First-principles data

Crystal; Space group; System; Theory; Remark; Result
Al4NiPt2Co; Cmmm, no. 65; -; DFT (r2SCAN); -; formation energy from the elements -0.78 eV per atom
α-Al2O3; R-3c; interstitial O; hybrid DFT (HSE06); "the host may rearrange around O_i(+2); shallow levels aren't counted"; highest thermodynamically stable charge state 2 e
VMgSi2O6; C2/c, no. 15; -; r2SCAN+U and HSE06; -; low-frequency dielectric constant 6.2
Sr4Al2Ge2BiAs; Pm, no. 6; -; hybrid DFT (HSE06); -; calculated electronic band gap 0.00 eV
PtSbI; P2_1/m, no. 11; -; hybrid DFT (HSE06); -; calculated minimum direct band gap 0.67 eV
Sn3LaP3; C2/m, no. 12; -; hybrid DFT (HSE06); -; magnetization M 0.00 Bohr magnetons per atom
InMg5Y6; Cmmm, no. 65; -; DFT (r2SCAN); -; "Im ε_inter at ħω = 0.5 eV 24; Im ε_inter at ħω = 0.75 eV 21; Im ε_inter at ħω = 1 eV 17; Im ε_inter at ħω = 1.25 eV 20; Im ε_inter at ħω = 1.5 eV 25; Im ε_inter at ħω = 2 eV 18"
In3AgAu2Y2Ca; Cm, no. 8; -; DFT (PBEsol); -; formation energy from the elements -0.69 eV per atom
stannite Cu2CdSiTe4; I-42m; -3% biaxial strain in the (100) plane; optB88-vdW; -; calculated smallest direct gap 0.312 eV
Cu9Ca2Sr; C2/m, no. 12; (1 0 0) facet, 12.6 Å film; DFT (PBEsol); -; surface energy γ 1.04 J/m^2
Sn2MgO5; Cmcm, no. 63; -; DFT (r2SCAN); -; "distance to the convex hull 57 meV per atom; cohesive energy of the solid 4.90 eV per atom; ρ 5.46 g/cm³; E_form (SOC) -2.087 eV per atom"
GaCu2Pt5Y2; P4/mbm, no. 127; -; DFT (r2SCAN); -; "Ga 4s PDOS per atom integrated over occupied states 1.2; band center ε_4s − E_F of occupied Ga states -7.01 eV; Ga 4p PDOS per atom integrated over occupied states 2.4; band center ε_4p − E_F of occupied Ga states -3.64 eV"
CdPt3; Cmmm, no. 65; on the lattice of Pt3In; rev-vdW-DF2; -; "density of states within about 0.2 eV of the Fermi energy 0.800 states/eV per atom; Fermi-surface average of v_F 4.274 10⁵ m/s"
Ga2GeS; I-42d; -; hybrid DFT (HSE06); -; calculated electronic band gap 1.57 eV
MgAgLiBr4; Imma, no. 74; -; r2SCAN+rVV10; -; "distance to the convex hull 29 meV per atom; cohesive energy of the solid 3.12 eV per atom; ρ 4.25 g/cm³"
Bi4Cu3La3; I-43d, no. 220; at 600 K; r2SCAN+rVV10; -; median speed of heat-carrying phonons 2.0 km s⁻¹
MgSb2; Immm, no. 71; -; hybrid DFT (HSE06); -; volume per atom 25.8 Å³ per atom
CrErTeO6; P-31c, no. 163; -; hybrid DFT (HSE06); 4f moments left out; largest unsigned sphere-projected magnetic moment among chromium sites 2.45 μ_B
hexagonal La2O3; -; hafnium–yttrium defect pair (Hf_La–Y_La); PBE0; -; E_bind (Hf_La¹⁺ + Y_La⁰ → (Hf_La–Y_La)¹⁺, positive means attraction) 0.17 eV
BeO2H2 (001)/SnO2 (100) stack, fit 2; -; -; r2SCAN+rVV10 with HSE06 band edges; -; "valence band offset ΔE_v (positive if lower in SnO2) -0.546 eV; conduction band offset ΔE_c (positive if lower in SnO2) 4.20 eV"
InAu4Ag3; I4/mmm, no. 139; -; DFT (r2SCAN); -; "Im ε_inter at ħω = 0.5 eV 100; Im ε_inter at ħω = 0.75 eV 62; Im ε_inter at ħω = 1 eV 21; Im ε_inter at ħω = 1.25 eV 11; Im ε_inter at ħω = 1.5 eV 6.4; Im ε_inter at ħω = 2 eV 5.8"
Cu2SBr2; C2/m, no. 12; -; DFT (r2SCAN); -; average interband ε₂ between 800 and 2500 nm 9.1
Bi3LaS6; P2_1/m, no. 11; (1 0 -1) facet; r2SCAN+rVV10; -; VBM depth below vacuum 4.72 eV
CuGaTeS; Cc; Tm on Cu's site; hybrid DFT (HSE06); "further charges may be stable; 4f levels left out"; "(2+/0) thermodynamic transition level above the valence band edge 0.88 eV; (2+/0) thermodynamic transition level below the conduction band edge 0.75 eV"